Calculated properties

* Mg4TeSe3 (space group Pm-3m): BLYP+D3(BJ) E_mix (ref. MgSe and MgTe, both Fm-3m) 45.21 meV/atom